DFT results

[r2SCAN+rVV10] Li2HgSc2Te5 (P3m1): volumetric mass density = 5.71 g/cm3, energy relative to competing phases = 47 meV/atom, atomization energy per atom = 3.59 eV atom⁻¹
[r2SCAN] ScTa3C4 (Pm-3m): volumetric mass density = 11.72 g/cm3, atomization energy per atom = 8.08 eV atom⁻¹, D(EF) = 0.25 per eV per atom
[r2SCAN] Mn3AlH (P4mm): volumetric mass density = 5.76 g/cm3, energy relative to competing phases = -44 meV/atom, atomization energy per atom = 3.32 eV atom⁻¹, D(EF) = 0.35 per eV per atom
[r2SCAN] Be2 Co3 Cu2 Ga2 (I4/mmm): volumetric mass density = 8.08 g/cm3, atomization energy per atom = 4.03 eV atom⁻¹, D(EF) = 0.414 per eV per atom
[r2SCAN+rVV10] actinium trichloride (P63/m): volumetric mass density = 4.84 g/cm3, energy relative to competing phases = -1471 meV/atom, atomization energy per atom = 4.91 eV atom⁻¹ [lab value: density = 4.81 g/cm³ (hexagonal, 293 K)]
[r2SCAN+U] Pb3W2Tc2O13 (P1): volumetric mass density = 7.86 g/cm3, energy relative to competing phases = 68 meV/atom
[r2SCAN+U] ferrous molybdate (Cmcm): volumetric mass density = 4.37 g/cm3, energy relative to competing phases = 18 meV/atom [lab value: FeMoO4 (β (MnMoO4 type, monoclinic), C2/m): density = 4.368 g/cm³ (X-ray density)]
[r2SCAN] Nb1 Os1 Sb1 (F-43m): volumetric mass density = 11.28 g/cm3, energy relative to competing phases = -149 meV/atom, atomization energy per atom = 6.09 eV atom⁻¹
[r2SCAN] Cs2AgMgF6 (P4/mmm): volumetric mass density = 5.27 g/cm3, energy relative to competing phases = 33 meV/atom, atomization energy per atom = 3.88 eV atom⁻¹
[r2SCAN] O4 Pb1 Sr3 (Pm-3m): volumetric mass density = 6.42 g/cm3, energy relative to competing phases = 28 meV/atom, atomization energy per atom = 4.96 eV atom⁻¹
[r2SCAN] B1 Ba1 C1 La1 O6 (P21/m): volumetric mass density = 4.57 g/cm3, energy relative to competing phases = 42 meV/atom, atomization energy per atom = 6.54 eV atom⁻¹
[r2SCAN+rVV10] Tl2PbMo2O8 (R-3m): volumetric mass density = 7.01 g/cm3, energy relative to competing phases = 27 meV/atom, atomization energy per atom = 5.08 eV atom⁻¹
[r2SCAN] Mg2P3Cl (C2/c): volumetric mass density = 2.18 g/cm3, energy relative to competing phases = 90 meV/atom, atomization energy per atom = 3.34 eV atom⁻¹
[r2SCAN+rVV10] lanthanum tritelluride (Cmcm): volumetric mass density = 6.70 g/cm3, energy relative to competing phases = -12 meV/atom, atomization energy per atom = 4.19 eV atom⁻¹, D(EF) = 0.20 per eV per atom [lab value: density = 6.88 g/cm³ (orthorhombic (pseudotetragonal))]
[r2SCAN+rVV10] zirconium monophosphide (Fm-3m): volumetric mass density = 5.52 g/cm3, atomization energy per atom = 6.29 eV atom⁻¹, D(EF) = 0.448 per eV per atom [lab value: density = 5.43 g/cm³ (α, X-ray)]
[r2SCAN] BaThO3 (Pm-3m): volumetric mass density = 7.24 g/cm3, energy relative to competing phases = 110 meV/atom, atomization energy per atom = 6.83 eV atom⁻¹ [lab value: density = 7.63 g/cm³ (cubic perovskite, theoretical density)]